Calculations on BeSnAsP (Cc) with r²SCAN yield a minimal coincident interface area (MCIA) with 4H-SiC(0001) at 2% tolerance of 205 Å² and a lattice mismatch strain on 4H-SiC(0001) (best simple match) of 11.6 %.